First-principles data

| Formula | Symmetry | System | Functional | Remark | Peak relaxation-time-normalized power factor at 300 K [×10¹⁰ W/(m K² s)] | Peak relaxation-time-normalized power factor at 600 K [×10¹⁰ W/(m K² s)] | Peak relaxation-time-normalized power factor at 900 K [×10¹⁰ W/(m K² s)] |
|---|---|---|---|---|---|---|---|
| copper hafnium telluride (Cu4HfTe4) | I-42m | p-type transport | r2SCAN+SOC | The undoped crystal's own electrons and holes change the coefficient by 10 μV/K or more up to 10¹⁸ per cm³ at 900 K, and the second set's often at heavier doping and lower temperature too. Those values hang on the gap, and on giving electrons and holes the same relaxation time. r2SCAN usually makes a gap too narrow. HSE06 gives these bands a gap of 1.88 eV | 10 | 35 | 56 |